Computed values

crystal & symmetry & theory & net magnetization [T] \\
\hline
Li3Ag3CuF8 & C2/m & r²SCAN+U & 0.066 \\